First-principles data

[r2SCAN+rVV10] Ti3Ru3AsP2 (P-6, No. 174): elastic shear modulus = 108 GPa, modulus of elasticity in tension = 281 GPa
[r²SCAN] Zr2V4Si3C3 (C2/c, No. 15): Drude plasma frequency = 2.27 eV, rms band velocity at the Fermi level = 1.92 ×10⁵ m/s, ρλ = 20.5 ×10⁻¹⁶ Ω m², plasma frequency along the direction where it is lowest = 1.84 eV, maximum Drude plasma frequency = 2.68 eV, resistivity × MFP along the best axis = 15.5 ×10⁻¹⁶ Ω m²
[r²SCAN] Li7AgMg48Sc8O64 (I4/mmm, No. 139): density = 3.72 g/cm³, formation energy ΔE_cp relative to the most competing phases = 40 meV/atom, crystal binding energy relative to isolated atoms = 5.41 eV per atom
[r2SCAN+rVV10] SrLaCuSe2S (Cmcm, No. 63): hole effective mass along the a axis = 1.1 m0, effective mass of holes in the b direction = 1.4 m0, m_h* along c = 3.0 m0
[HSE] amorphous zirconium-oxygen (33.3 at.% Zr and 66.7 at.% O), Cu dopant on a Zr site (remark: this method failed its lab check; a learned potential made the glass): standard deviation of the (-1/-2) trap level above E_V among sites = 0.28 eV, standard deviation of the (-2/-3) trap level above E_V among sites = 0.20 eV
[r²SCAN] AlB2-type VB2 (P6/mmm), Cl substituting for B, 1 in 16: substitution energy E_sub = 8.86 eV
[r²SCAN] Zr3NiPt2ZnGa2 (Amm2, No. 38): R at λ = 450 nm = 52 %, R at λ = 550 nm = 53 %, R at λ = 633 nm = 58 %, R at λ = 650 nm = 58 %
[r²SCAN] Ni2AgIn2 (P4/mbm, No. 127): V_zz(Ni) = -1.27 ×10²¹ V/m², asymmetry parameter of the electric field gradient at Ni = 0.97, magnitude of the Ni quadrupole coupling constant = 4.97 MHz, position of the highest-frequency peak in the nickel NQR spectrum = 2.84 MHz, V_zz(Ag) = 6.72 ×10²¹ V/m², asymmetry parameter of the electric field gradient at Ag = 0.00
[HSE] Mg2Cd2SeS3 (Imm2): density = 4.720 g/cm³, mean nearest-neighbour distance = 2.630 angstrom, unit-cell parameter a = 5.398 angstrom, length of lattice vector b = 5.402 angstrom, unit cell dimension c = 10.82 angstrom, mean nearest-neighbour (NN) distance of sulfur for a coordination number of 6 = 2.694 angstrom
[DFT-LDA] ordered Hf0.5Ti0.5Ag5 (I4/mmm, No. 139) (remark: doubtful: it includes the strain energy of another functional's geometry): E_form = 0.04 eV per atom
[r²SCAN] amorphous Zr36Al34Hf30 oxide (remark: a learned potential made the glass): ε(0) = 18.248
[r²SCAN] Ta2MnRu3 (P4/mmm): V_zz(Ta) = 6.46 ×10²¹ V/m², asymmetry parameter of the electric field gradient at Ta = 0.00, magnitude of the Ta quadrupole coupling constant = 495 MHz, position of the highest-frequency peak in the tantalum NQR spectrum = 106 MHz, V_zz(Mn) = -0.02 ×10²¹ V/m²
[r²SCAN] LaZn2 (Imma): density of electronic states at ε_F = 0.87 per eV per atom
[HSE] CaHoV2O6 (Pc): density = 6.15 g/cm³, formation energy ΔE_cp relative to the most competing phases = 10 meV/atom
[HSE] Nd3EuO4Cl4 (Pmm2, No. 25) (remark: 4f levels left out): calculated lowest direct bandgap = 2.86 eV
[r²SCAN] Ti2InN (P63/mmc), (20-21) surface: surface energy γ = 1.63 J/m2
[r²SCAN] Rh3Bi2As (Cmc21, No. 36): average Bader charge of Rh = -0.32 e, average Bader charge of Bi = 0.47 e, average Bader charge of As = 0.04 e
[r2SCAN+rVV10] Cs2LaNpSe4 (P-3m1, No. 164): magnitude of the La quadrupole coupling constant = 17.8 MHz, position of the highest-frequency peak in the lanthanum NQR spectrum = 3.82 MHz
[r²SCAN] Na4SiGeO6 (Cm, No. 8), superlattice, 1/1 stacking: mean atomic volume = 13.2 Å^3/atom
[r²SCAN] RbCsMgCl4 (I4mm, No. 107): static dielectric constant = 6.7
[HSE] Mg2SiO4 (magnesium orthosilicate) (Fddd, No. 70), (010) slab, 7.0-Å-thick slab: surface energy γ = 0.93 J/m2
[r²SCAN] Pt5GeSb (P4/mmm, No. 123): density of electronic states at ε_F = 0.58 per eV per atom
[PET-OMat-S (machine-learned potential)] In6P3AsSb2 (P3m1, No. 156), under uniaxial strain of +2% in the [0001] direction: mean atomic volume = 30.5 Å^3/atom
[r²SCAN] Hg2Mg4S2Te3Se (Cm): harmonic average of the effective mass of holes over crystal directions = 0.248 m0